{"formula": "KNa2PuO5", "sg": "Immm", "xc": "DFT (r2SCAN)", "nearest neighbours (Pu–O) [Å]": 1.92, "nearest neighbours (Na–O) [Å]": 2.29, "nearest neighbours (K–O) [Å]": 2.96}
{"formula": "AlAsS4", "sg": "I-4", "xc": "hybrid DFT (HSE06)", "calculated band gap [eV]": 2.67}
{"formula": "Li2BaPH", "sg": "Cmcm", "xc": "DFT (r2SCAN)", "volume [Å³ per atom]": 17.8}
{"formula": "Cd3BeSeTe3", "sg": "Pmm2", "xc": "PBEsol+D3", "calculated band gap [eV]": 0.82}